Simulation summary

r²SCAN gives LaCu4Zn8 (space group I4/mmm) a cell volume V of 384.8 Å³ and a number of formula units Z of 2.